Crystal  Space group  System  Theory  DFT (r2SCAN+rVV10) work of adhesion to the copper (111) surface [J/m2]
ZrTaB₄  P6/mmm  partner: Cu(111), face: (0 0 1)  r2SCAN+rVV10  4.14